{"formula": "BiPt2Te3", "sg": "P-3m1", "xc": "r2SCAN+rVV10", "total spin moment per formula unit [μB]": 0.00}
{"formula": "LiMg2OsH5", "sg": "I4mm", "xc": "DFT (r2SCAN)", "total spin moment per formula unit [μB]": 0.00}
{"formula": "monoclinic Co2Pt2Cu3", "sg": "C2/m, no. 12", "xc": "hybrid DFT (HSE06)", "remark": "another spin order may be lower", "total spin moment per formula unit [μB]": 5.07}
{"formula": "antifluorite Li2Te", "sg": "Fm-3m, no. 225", "xc": "r2SCAN+rVV10", "total spin moment per formula unit [μB]": 0.00}